formula & symmetry & case & functional & remark & result & observed \\
\hline
SrLa$_{2}$Ta$_{2}$N$_{6}$ & I4/mmm & temp. 300 K & r²SCAN & - & frequency ω at which the normalized cumulative κ$_{L}$ reaches 50% 76 cm^-1; frequency ω at which the normalized cumulative κ$_{L}$ reaches 90% 380 cm^-1 & - \\
La$_{3}$Cu$_{2}$BiO$_{8}$ & P4mm & - & r²SCAN & - & lattice parameter a 3.974 Å; c-axis length 12.61 Å & - \\
SrTa$_{2}$O$_{6}$ & C2/m & - & HSE06 & - & computed smallest direct gap 5.711 eV & SrTa2O6 (orthorhombic, Pnma): band gap 4.4 eV \\
CaMnFeSi$_{2}$ & I-4m2 & - & PBEsol & - & incompressibility 116 GPa & - \\
C17H13NO3 & P-1 & - & r2SCAN+rVV10 & - & average net Bader charge per C atom 0.23 e; average net Bader charge per H atom 0.07 e; average net Bader charge per O atom -1.17 e; average net Bader charge per N atom -1.26 e & - \\
MgFe(CO$_{3}$)$_{2}$ & P-1 & temp. 300 K & r2SCAN+U & - & frequency ω at which the normalized cumulative κ$_{L}$ reaches 50% 118 cm^-1; frequency ω at which the normalized cumulative κ$_{L}$ reaches 90% 255 cm^-1 & - \\
KCdZnCl$_{5}$ & C2/c & - & r2SCAN+rVV10 shifted to the HSE06 gap & - & direct absorption onset at α = 1 μm⁻¹ 5.15 eV; computed absorption onset relative to the band gap 0.24 eV; direct absorption onset at α = 10 μm⁻¹ 5.68 eV; direct optical absorption coefficient α at λ = 589 nm 0.00 per μm; photovoltaic efficiency limit of a 0.5 μm film from direct optical transitions 0.0 % & - \\
CdAlSbS & R3m & N incorporated on the S sublattice & r2SCAN+rVV10 with HSE06 band edges & - & ε(1-/0) − E$_{v}$ 0.05 eV; E$_{c}$ − ε(1-/0) 0.99 eV & - \\
Ba$_{2}$Ir$_{3}$As$_{4}$ & Fmmm & - & r²SCAN & - & computed electronic band gap 0.0 eV & - \\
Hf2CuGa5 & P4/mmm & - & r²SCAN & - & formation enthalpy -0.4 eV/atom & - \\
hexagonal CdSe(10-10) covered by rhombohedral Bi(01-12) & - & - & r2SCAN+rVV10 with HSE06 band edges & this method failed a lab check: a barrier's change between two metals on one substrate & electron injection barrier -0.110 eV; hole injection barrier 1.57 eV & - \\
LiO$_{2}$Cl & Cmcm & at 2 GPa & BEEF-vdW & - & lowest Γ-point phonon frequency excluding acoustic modes (imaginary reported as negative) 53.65 cm^-1 & - \\
Y$_{3}$RhPd$_{2}$ & Cmmm & - & r²SCAN & - & occupation n_4d per Y atom 2.0; barycentre of the filled part of the Y 4d band referenced to the Fermi energy -2.50 eV; occupation n_4d per Rh atom 8.4; barycentre of the filled part of the Rh 4d band referenced to the Fermi energy -2.42 eV; occupation n_4d per Pd atom 9.3; barycentre of the filled part of the Pd 4d band referenced to the Fermi energy -3.45 eV & - \\
SrZn$_{2}$As$_{2}$ & P-3m1 & Fe incorporated on the Zn sublattice & r2SCAN with HSE06 band edges & - & PL band width W(300 K) for hole capture by the -1 state 0.25 eV & - \\
Eu$_{3}$S$_{4}$ & I-43d & - & BLYP & - & formation enthalpy -2.0 eV/atom & - \\
Yb6RuO12 & R-3 & 99Ru Mössbauer spectrum & r²SCAN & - & Ru isomer shift δ (vs. Ru metal) 0.04 mm/s; electric quadrupole interaction parameter eQV_zz for ruthenium 0.36 mm/s; EFG V$_{zz}$ (Ru) 4.71 ×10²¹ V/m²; η of the EFG at Ru 0.00 & - \\